First-principles data

AM05 predicts that ordered Al$_{0.5}$In$_{0.5}$S (Pmn2$_1$) (remark: doubtful: it includes the strain energy of another functional's geometry) has an InS–AlS mixing energy (Pnnm endmembers as reference) of -6.935 meV per atom.